Simulation summary

According to r2SCAN+U+rVV10, GeMoO5 (P2/c) has a magnetic moment of 0.00 μB/formula unit. At the GGA-PBEsol level, Cu4GeO8Si (P3m1, trigonal) (remark: another spin order may be lower) shows a magnetic moment per formula unit of 3.97 μB. At the r2SCAN+rVV10 level, La10C4I15 (P-1) shows a net magnetic moment of 0.00 μB per formula unit. At the PBE+U level, Gd3Ge2Si3 (P-62c, hexagonal) shows a total magnetic moment of 0.00 μB per formula unit. At the r2SCAN+rVV10 level, Cu2HgSeSnTe3 (Cm, monoclinic) shows a net moment of 0.00 μB/formula unit. According to r2SCAN meta-GGA, AlFeTa (Cmcm, orthorhombic) has a total magnetic moment of 0.00 μB/formula unit. At the SCAN+rVV10 level, Sr3Mg2CoO6 (C2) (remark: another spin order may be lower) shows a total magnetic moment of 3.0 μB per formula unit. According to r2SCAN+rVV10, Br3GeLi (Pnma, orthorhombic) has a magnetic moment of 0.00 μB per formula unit. According to r2SCAN meta-GGA, Cd2IrZn3 (R-3m, rhombohedral) has a magnetic moment per formula unit of 0.00 μB. At the mBEEF level, AsFe8P2Sb5 (Cm, monoclinic) (remark: another spin order may be lower) shows a total magnetic moment of 9.27 μB per formula unit. According to r2SCAN+rVV10, AuZn2Bi (P4/mmm) has a net moment per formula unit of 0.00 μB. According to GGA-PBEsol, Hf3MnV8 (P-4m2, tetragonal) has a magnetic moment of 0.00 μB/formula unit.